First-principles data

With GGA-PBEsol, we obtain for AlB2-type ZrB2 (space group P6/mmm, no. 191) (-0.8% uniaxial strain parallel to [11-20]) an electron-phonon coupling strength λ of 0.113 and a mean free path of electrons at 300 K of 51.70 nm.
With GGA-PBEsol, we obtain for rocksalt LaTe (space group Fm-3m, no. 225) (remark: doubtful) an electron-phonon coupling strength λ of 0.412.